According to HSE06 hybrid DFT, tetragonal ordered Hf$_{0.75}$Zr$_{0.25}$O$_2$ (space group I$\bar{4}$2m, No. 121) (remark: doubtful: it includes the strain energy of another functional's geometry) has an enthalpy of mixing ΔH$_{mix}$ from the P42/nmc end members HfO$_2$ and ZrO$_2$ of 0.678 meV per atom.